{"compound": "BiCd2SbO6", "space_group": "R3", "method": "r²SCAN", "rms vibrational amplitude of bismuth along a single axis at T = 0 K [Å]": 0.031, "rms vibrational amplitude of cadmium along a single axis at T = 0 K [Å]": 0.039, "rms vibrational amplitude of antimony along a single axis at T = 0 K [Å]": 0.030, "rms vibrational amplitude of oxygen along a single axis at T = 0 K [Å]": 0.059}
{"compound": "Ag2ZnGeS4", "space_group": "Pmn21", "method": "r²SCAN", "rms vibrational amplitude of silver along a single axis at T = 0 K [Å]": 0.055, "rms vibrational amplitude of zinc along a single axis at T = 0 K [Å]": 0.050, "rms vibrational amplitude of germanium along a single axis at T = 0 K [Å]": 0.042, "rms vibrational amplitude of sulfur along a single axis at T = 0 K [Å]": 0.053}
{"compound": "orthorhombic ScMnZnS4", "space_group": "Imma", "method": "r²SCAN", "rms vibrational amplitude of zinc along a single axis at T = 0 K [Å]": 0.047, "rms vibrational amplitude of manganese along a single axis at T = 0 K [Å]": 0.046, "rms vibrational amplitude of scandium along a single axis at T = 0 K [Å]": 0.049, "rms vibrational amplitude of sulfur along a single axis at T = 0 K [Å]": 0.053}
{"compound": "A15 Zr3Sn", "space_group": "Pm-3n", "method": "r²SCAN", "rms vibrational amplitude of zirconium along a single axis at T = 0 K [Å]": 0.041, "rms vibrational amplitude of tin along a single axis at T = 0 K [Å]": 0.037}
{"compound": "BaGd2O4", "space_group": "Pnma", "method": "r²SCAN", "rms vibrational amplitude of barium along a single axis at T = 0 K [Å]": 0.036, "rms vibrational amplitude of gadolinium along a single axis at T = 0 K [Å]": 0.031, "rms vibrational amplitude of oxygen along a single axis at T = 0 K [Å]": 0.059}
{"compound": "tetragonal In5AgTe8", "space_group": "P-42m", "method": "r2SCAN+rVV10", "rms vibrational amplitude of silver along a single axis at T = 0 K [Å]": 0.054, "rms vibrational amplitude of indium along a single axis at T = 0 K [Å]": 0.044, "rms vibrational amplitude of tellurium along a single axis at T = 0 K [Å]": 0.043}
{"compound": "Ba2CaMgAl2F14", "space_group": "C2/c", "method": "r²SCAN", "rms vibrational amplitude of barium along a single axis at T = 0 K [Å]": 0.039, "rms vibrational amplitude of calcium along a single axis at T = 0 K [Å]": 0.048, "rms vibrational amplitude of magnesium along a single axis at T = 0 K [Å]": 0.050, "rms vibrational amplitude of aluminum along a single axis at T = 0 K [Å]": 0.045, "rms vibrational amplitude of fluorine along a single axis at T = 0 K [Å]": 0.062}
{"compound": "tetragonal CsPb2Cl5", "space_group": "I4/mcm", "method": "r2SCAN+rVV10", "rms vibrational amplitude of cesium along a single axis at T = 0 K [Å]": 0.049, "rms vibrational amplitude of lead along a single axis at T = 0 K [Å]": 0.043, "rms vibrational amplitude of chlorine along a single axis at T = 0 K [Å]": 0.063}
{"compound": "monoclinic CuCaSrO3", "space_group": "C2/m", "method": "r²SCAN", "rms vibrational amplitude of strontium along a single axis at T = 0 K [Å]": 0.037, "rms vibrational amplitude of calcium along a single axis at T = 0 K [Å]": 0.047, "rms vibrational amplitude of copper along a single axis at T = 0 K [Å]": 0.038, "rms vibrational amplitude of oxygen along a single axis at T = 0 K [Å]": 0.058}
{"compound": "monoclinic Ga2CaBa2As4", "space_group": "C2/m", "method": "r2SCAN+rVV10", "rms vibrational amplitude of barium along a single axis at T = 0 K [Å]": 0.042, "rms vibrational amplitude of calcium along a single axis at T = 0 K [Å]": 0.052, "rms vibrational amplitude of gallium along a single axis at T = 0 K [Å]": 0.045, "rms vibrational amplitude of arsenic along a single axis at T = 0 K [Å]": 0.044}
{"compound": "monoclinic Sc2BaSi3O10", "space_group": "P21/m", "method": "r²SCAN", "rms vibrational amplitude of barium along a single axis at T = 0 K [Å]": 0.037, "rms vibrational amplitude of scandium along a single axis at T = 0 K [Å]": 0.041, "rms vibrational amplitude of silicon along a single axis at T = 0 K [Å]": 0.040, "rms vibrational amplitude of oxygen along a single axis at T = 0 K [Å]": 0.057}
{"compound": "olivine lithium iron(II) arsenate", "method": "r2SCAN+U", "rms vibrational amplitude of lithium along a single axis at T = 0 K [Å]": 0.099, "rms vibrational amplitude of iron along a single axis at T = 0 K [Å]": 0.043, "rms vibrational amplitude of arsenic along a single axis at T = 0 K [Å]": 0.036, "rms vibrational amplitude of oxygen along a single axis at T = 0 K [Å]": 0.059}
{"compound": "monoclinic K6IBr5", "space_group": "C2/m", "method": "r2SCAN+rVV10", "rms vibrational amplitude of potassium along a single axis at T = 0 K [Å]": 0.067, "rms vibrational amplitude of iodine along a single axis at T = 0 K [Å]": 0.051, "rms vibrational amplitude of bromine along a single axis at T = 0 K [Å]": 0.057}
{"compound": "tetragonal Au2Sr4BaO8", "space_group": "I4/mmm", "method": "r²SCAN", "rms vibrational amplitude of barium along a single axis at T = 0 K [Å]": 0.037, "rms vibrational amplitude of strontium along a single axis at T = 0 K [Å]": 0.042, "rms vibrational amplitude of gold along a single axis at T = 0 K [Å]": 0.029, "rms vibrational amplitude of oxygen along a single axis at T = 0 K [Å]": 0.059}
{"compound": "cubic GaIrTiMg", "space_group": "F-43m", "method": "r²SCAN", "rms vibrational amplitude of magnesium along a single axis at T = 0 K [Å]": 0.054, "rms vibrational amplitude of titanium along a single axis at T = 0 K [Å]": 0.040, "rms vibrational amplitude of iridium along a single axis at T = 0 K [Å]": 0.029, "rms vibrational amplitude of gallium along a single axis at T = 0 K [Å]": 0.040}
{"compound": "tetragonal OsCeSi", "space_group": "P4/nmm", "method": "r²SCAN", "rms vibrational amplitude of cerium along a single axis at T = 0 K [Å]": 0.035, "rms vibrational amplitude of osmium along a single axis at T = 0 K [Å]": 0.029, "rms vibrational amplitude of silicon along a single axis at T = 0 K [Å]": 0.046}